* ordered Hg0.5Zn0.5S (space group Pna2_1), biaxially strained by +2% in the (001) plane: PET-MAD-S 1.6 (machine-learned potential) elastic strain energy 6.214 meV atom⁻¹, average in-plane stress (σ_xx + σ_yy)/2 (tensile > 0) 2.179 GPa
* CuAu-ordered InGaP2 (space group P-4m2), +1.2% biaxial strain in the (001) plane: GFN1-xTB (tight binding) elastic strain energy 1.982 meV atom⁻¹, average in-plane stress (σ_xx + σ_yy)/2 (tensile > 0) 1.092 GPa
* In4NP3 (space group R3m), biaxially strained by +2% in the (0001) plane: PET-OMAD-S (machine-learned potential) elastic strain energy 7.728 meV atom⁻¹, average in-plane stress (σ_xx + σ_yy)/2 (tensile > 0) 2.653 GPa
* FeSi-type RuSi (space group P213), -1% uniaxial strain along [110]: SOGGA11 elastic strain energy 1.088 meV atom⁻¹, uniaxial stress (tension positive) -2.456 GPa
* Co3NiCu2 (space group P4mm), (001) biaxial strain, ε_∥ = +1%, ε_⊥ = 0: PET-OMat-S (machine-learned potential) elastic strain energy 2.537 meV atom⁻¹, average in-plane stress (σ_xx + σ_yy)/2 (tensile > 0) 3.568 GPa
* palmierite-type Sr3V2O8, biaxially strained by -2.4% in the (0001) plane: DFT (PBEsol) elastic strain energy 6.963 meV atom⁻¹, average in-plane stress (σ_xx + σ_yy)/2 (tensile > 0) -3.512 GPa
* Al4NAs3 (space group Amm2), biaxially strained by +3% in the (010) plane: DFT (PBEsol) elastic strain energy 15.17 meV atom⁻¹, average in-plane stress (σ_xx + σ_yy)/2 (tensile > 0) 4.170 GPa
* Si (space group Ia-3), -1% biaxial strain in the (111) plane: GFN1-xTB (tight binding) elastic strain energy 1.707 meV atom⁻¹, average in-plane stress (σ_xx + σ_yy)/2 (tensile > 0) -1.403 GPa
* delafossite CuAlO2 (space group R-3m), biaxially strained by +1% in the (10-10) plane: PET-OMat-S (machine-learned potential) elastic strain energy 2.789 meV atom⁻¹, average in-plane stress (σ_xx + σ_yy)/2 (tensile > 0) 4.271 GPa
* wurtzite ZnS, shear strain of +1.5% between the [0001] and [11-20] directions: Stillinger-Weber (force field) elastic strain energy 0.284 meV atom⁻¹, shear component of the stress tensor 0.306 GPa
* beta-TeO3, shear strain of +2.25% between the [1-100] and [11-20] directions: r2SCAN meta-GGA elastic strain energy 2.289 meV atom⁻¹, shear component of the stress tensor 2.824 GPa
* antiperovskite Ba3SnO (space group Pm-3m), +3.6% biaxial strain in the (110) plane, other dimensions held: mBEEF elastic strain energy 20.76 meV atom⁻¹, average in-plane stress (σ_xx + σ_yy)/2 (tensile > 0) 2.829 GPa
* alpha′-Ag3In (space group Pm-3m), -0.5% [111] uniaxial strain: HISS (remark: doubtful: the k-mesh, or the interpolation on it, may be too coarse) elastic strain energy 0.185 meV atom⁻¹, uniaxial stress (tension positive) -0.693 GPa
* sphalerite ZnTe, +1.6% [111] uniaxial strain: DFT-LDA elastic strain energy 1.595 meV atom⁻¹, uniaxial stress (tension positive) 1.169 GPa
* MgHg4STe4 (space group I-4m2), +1.5% biaxial strain in the (001) plane: r2SCAN+D4 elastic strain energy 1.668 meV atom⁻¹, average in-plane stress (σ_xx + σ_yy)/2 (tensile > 0) 0.539 GPa
* 1T-PtS2 (space group P-3m1), -1.5% biaxial strain in the (10-10) plane: r2SCAN+D3(BJ) elastic strain energy 3.118 meV atom⁻¹, average in-plane stress (σ_xx + σ_yy)/2 (tensile > 0) -1.830 GPa